Simulation summary

At the PBE level, Ag1 Fe1 Sb1 Sn1 (Pmn21) (remark: another spin order may be lower) shows a magnetic moment per formula unit of 2.05 μB.
According to r2SCAN, N5 Pr1 W1 Zn3 (Pna21) (remark: 4f moments left out) has a magnetic moment per formula unit of 0.00 μB.
According to PBE, Ca5 Sb3 (P63/mcm) has a magnetic moment per formula unit of 0.76 μB.
According to PBE, Ge1 Hf1 Ti3 (I4/mmm) has a magnetic moment per formula unit of 0.00 μB.